Simulation summary

[r²SCAN] interface between RhBi and O-terminated diamond(110): interfacial energy = 1.74 J m⁻²
[r²SCAN] interface between Pt2Ga3 and α-Ga2O3(0001): interfacial energy = 1.14 J m⁻²
[r²SCAN] Al on Cd2SeTe(001): interfacial energy = 0.670 J m⁻²
[r²SCAN] interface between Cr3Si and Si(001), with segregated Te: interfacial energy = 1.87 J m⁻²
[r²SCAN] interface between YPb2 and 3C-SiC(001): interfacial energy = 1.58 J m⁻²
[r²SCAN] interface between OsB2 and β-Ga2O3(001): interfacial energy = 1.26 J m⁻²
[r²SCAN] interface between YRh and InAlP2(001): interfacial energy = -0.68 J m⁻²
[r²SCAN] interface between CoAl and CdZnTe2(110): interfacial energy = 1.31 J m⁻²
[r²SCAN] interface between α-FeSi2 and Ge(001): interfacial energy = 1.67 J m⁻²
[r²SCAN] interface between Hf4CuSi4 and SiGe(110): interfacial energy = 0.77 J m⁻²
[r²SCAN] interface between TaRh3 and AlGaAs2(001): interfacial energy = 0.68 J m⁻²
[r²SCAN] TiSi2 on H-terminated diamond(001): interfacial energy = 1.88 J m⁻²
[r²SCAN] interface between TiN and ZnTe(110): interfacial energy = 1.66 J m⁻²
[r²SCAN] ErBi on InGaAs2(001): interfacial energy = -0.50 J m⁻²
[r²SCAN] ZrBi on Si(111): interfacial energy = 0.32 J m⁻²
[r²SCAN] interface between Gd and GaN(10-10): interfacial energy = -2.45 J m⁻²
[r²SCAN] interface between La4Rh3 and diamond(110): interfacial energy = 3.56 J m⁻²
[r²SCAN] interface between NiSi and Si(110), with segregated Pt: interfacial energy = 0.78 J m⁻²
[r²SCAN] interface between ScB2 and β-Ga2O3(100): interfacial energy = -4.89 J m⁻²
[r²SCAN] Zr2Si on Si(001), with segregated Er: interfacial energy = 0.34 J m⁻²
[r²SCAN] interface between Hf2Ga3 and AlGaSb2(110): interfacial energy = 1.02 J m⁻²
[r²SCAN] Ag on AlGaAs2(001): interfacial energy = 0.98 J m⁻²
[r²SCAN] interface between Ti2AlC and AlAs(001): interfacial energy = 0.51 J m⁻²
[r²SCAN] interface between ReO3 and ZnO(10-10): interfacial energy = 0.91 J m⁻²
[r²SCAN] interface between Rh3Te2 and AlGaN2(000-1): interfacial energy = 2.17 J m⁻²
[r²SCAN] interface between PtIn2 and Ge(110): interfacial energy = 0.86 J m⁻²
[r²SCAN] Hf on 3C-SiC(110): interfacial energy = 0.54 J m⁻²
[r²SCAN] interface between HfSi and α-Ga2O3(11-20): interfacial energy = -3.14 J m⁻²
[r²SCAN] ScIn3 on 6H-SiC(000-1): interfacial energy = 1.15 J m⁻²
[r²SCAN] interface between MoPt2Si3 and CdZnTe2(110): interfacial energy = 0.77 J m⁻²
[r²SCAN] interface between Ir and Ga2AsSb(110): interfacial energy = 0.785 J m⁻²